{"compound": "Ge2 Ni1 Sn1 Sr1", "space_group": "#107", "method": "r²SCAN", "cell volume V [Å³]": 209.2, "number of formula units Z": 2}
{"compound": "Au3 Cd1 Mg2 Zn2", "space_group": "#71", "method": "SevenNet-0 (machine-learned potential)", "cell volume V [Å³]": 285.2, "number of formula units Z": 2}
{"compound": "Al1 In1 Li2 Se4", "space_group": "#82", "method": "GGA-PBEsol", "cell volume V [Å³]": 389.0, "number of formula units Z": 2}
{"compound": "Li2AgPb", "space_group": "F-43m", "method": "PET-OMAD-S (machine-learned potential)", "cell volume V [Å³]": 292.1, "number of formula units Z": 4}
{"compound": "Ba1 Fe1 La1 O6 Sr1", "space_group": "#216", "method": "MACE-MPA-0 (machine-learned potential)", "remark": "not the ground state", "cell volume V (40 atoms) [Å³]": 597.1}
{"compound": "Cu1 In1 Sn1", "space_group": "#119", "method": "GGA-PBEsol", "cell volume V [Å³]": 124.9, "number of atoms in the cell": 6}
{"compound": "Cr3 N1 Pt1", "space_group": "#115", "method": "r²SCAN", "cell volume V (5 atoms) [Å³]": 61.90}
{"compound": "B1 InN", "method": "HSE", "cell volume V [Å³]": 99.76, "number of atoms in the cell": 8}
{"compound": "As1 I1 In2 Se1", "space_group": "#156", "method": "r2SCAN+rVV10", "cell volume V [Å³]": 159.7, "number of formula units Z": 1}
{"compound": "MgCrO4", "space_group": "Cmcm", "method": "r2SCAN+U", "cell volume V (Z = 4) [Å³]": 289.4}
{"compound": "C18H12N4", "space_group": "#2", "method": "rVV10", "cell volume V (34 atoms) [Å³]": 357.4}
{"compound": "La5 Sn3", "space_group": "#193", "method": "r²SCAN", "cell volume V [Å³]": 555.3, "number of atoms in the cell": 16, "volume per atom [Å³]": 34.71}